Calculated properties

Within r2SCAN, NbEuNaKO5 in P4/nmm is found to have a G-modulus of 41.4 GPa, a Young's modulus E of 107 GPa, a Poisson's ratio of 0.29, a D_calc of 4.85 g/cc, a bulk modulus of 81.2 GPa and a universal anisotropic index of 0.67.
Hf3Ni3Sb4 in I-43d was studied in r2SCAN+rVV10, where its G-modulus equals 75 GPa and its Young's modulus E equals 190 GPa.
Ir4Ni in I4/m was studied in r2SCAN, where its G-modulus equals 186 GPa, its Young's modulus E equals 472 GPa, its Poisson's ratio equals 0.27, its D_calc equals 20.2 g/cc, its bulk modulus equals 338 GPa and its universal anisotropic index equals 0.28.
Within r2SCAN, Ag6BaSe4 in I4/mmm is found to have a G-modulus of 14.6 GPa, a Young's modulus E of 40.4 GPa, a Poisson's ratio of 0.38, a D_calc of 7.14 g/cc, a bulk modulus of 56.7 GPa and a universal anisotropic index of 0.09.
Ir2NiSc in P4/mmm was studied in r2SCAN, where its G-modulus equals 113 GPa, its Young's modulus E equals 291 GPa, its Poisson's ratio equals 0.29, its D_calc equals 14.3 g/cc, its bulk modulus equals 228 GPa and its universal anisotropic index equals 0.61.
Ir5Mn in Amm2 was studied in r2SCAN, where its G-modulus equals 141 GPa, its Young's modulus E equals 368 GPa, its Poisson's ratio equals 0.30, its D_calc equals 20 g/cc, its bulk modulus equals 314 GPa and its universal anisotropic index equals 0.48.
Ir2NbZrSr in I-4m2 was studied in r2SCAN, where its G-modulus equals 45.4 GPa, its Young's modulus E equals 122 GPa, its Poisson's ratio equals 0.35, its D_calc equals 9.86 g/cc, its bulk modulus equals 131 GPa and its universal anisotropic index equals 0.24.
Within r2SCAN, W3Nb2Ta in P4/mmm is found to have a G-modulus of 74.3 GPa, a Young's modulus E of 203 GPa, a Poisson's ratio of 0.36, a D_calc of 15.1 g/cc, a bulk modulus of 247 GPa and a universal anisotropic index of 0.36.
Ba2IrAuZn6 in Fm-3m was studied in r2SCAN, where its G-modulus equals 28.5 GPa, its Young's modulus E equals 75.0 GPa, its Poisson's ratio equals 0.31, its D_calc equals 7.42 g/cc, its bulk modulus equals 67.3 GPa and its universal anisotropic index equals 7.5.
Sc2YON2 in P3m1 was studied in r2SCAN, where its G-modulus equals 132 GPa and its Young's modulus E equals 321 GPa.
Zr8Ga3Ge11BiTe in Amm2 was studied in r2SCAN, where its G-modulus equals 75 GPa and its Young's modulus E equals 182 GPa.
Bi2Y3Te in Immm was studied in r2SCAN+rVV10, where its G-modulus equals 38 GPa and its Young's modulus E equals 94 GPa.
Within r2SCAN, AlCo2Gd2 in Immm is found to have a G-modulus of 31 GPa and a Young's modulus E of 82 GPa.
Al4AuPd in P4/mmm was studied in r2SCAN, where its G-modulus equals 41.4 GPa, its Young's modulus E equals 111 GPa, its Poisson's ratio equals 0.34, its D_calc equals 6.45 g/cc, its bulk modulus equals 118 GPa and its universal anisotropic index equals 0.22.
NiTiY in P4/nmm was studied in r2SCAN, where its G-modulus equals 34.6 GPa, its Young's modulus E equals 92.4 GPa, its Poisson's ratio equals 0.34, its D_calc equals 5.59 g/cc, its bulk modulus equals 93.6 GPa and its universal anisotropic index equals 0.03.
Within r2SCAN, low-temperature Al11Mn4 is found to have a G-modulus of 78.8 GPa, a Young's modulus E of 184 GPa, a Poisson's ratio of 0.17, a D_calc of 4.02 g/cc, a bulk modulus of 92.1 GPa and a universal anisotropic index of 0.19.
Within r2SCAN, Ta3Te in P21/m is found to have a G-modulus of 15 GPa and a Young's modulus E of 41 GPa.
Within r2SCAN+U, BaNiMo2O8 in R-3 is found to have a G-modulus of 27.9 GPa, a Young's modulus E of 70.6 GPa, a Poisson's ratio of 0.26, a D_calc of 5.03 g/cc, a bulk modulus of 46.8 GPa and a universal anisotropic index of 1.8.
FeAlB2O6 in R32 was studied in r2SCAN+U, where its G-modulus equals 124 GPa and its Young's modulus E equals 311 GPa.
BaAs2 in Pc was studied in r2SCAN+rVV10, where its G-modulus equals 21.0 GPa, its Young's modulus E equals 53.1 GPa, its Poisson's ratio equals 0.27, its D_calc equals 5.40 g/cc, its bulk modulus equals 37.9 GPa and its universal anisotropic index equals 0.16.
Within r2SCAN, GaNi15Cr4 in P4/mmm is found to have a G-modulus of 95 GPa and a Young's modulus E of 245 GPa.
Mn3Nb3N in I41md was studied in r2SCAN, where its G-modulus equals 120 GPa, its Young's modulus E equals 287 GPa, its Poisson's ratio equals 0.19, its D_calc equals 7.73 g/cc, its bulk modulus equals 156 GPa and its universal anisotropic index equals 0.03.
Nb2CoIrSn2 in Pm was studied in r2SCAN, where its G-modulus equals 79.2 GPa, its Young's modulus E equals 207 GPa, its Poisson's ratio equals 0.30, its D_calc equals 9.99 g/cc, its bulk modulus equals 176 GPa and its universal anisotropic index equals 0.03.
Within r2SCAN, Ti5Sn2 in R-3m is found to have a G-modulus of 55 GPa and a Young's modulus E of 140 GPa.